DFT results

At the r2SCAN with the coupling to phonons level, δ-FeAl3Si2 (No. 60) shows a r2SCAN Sommerfeld coefficient of 6.44 mJ/(mol K²). At the r2SCAN with the coupling to phonons level, Ti4Ta2C5 (No. 12) shows a r2SCAN Sommerfeld coefficient of 10.59 mJ/(mol K²). At the r2SCAN with the coupling to phonons level, Hf3Ti2TaN6 (No. 160) shows a r2SCAN Sommerfeld coefficient of 13.74 mJ/(mol K²).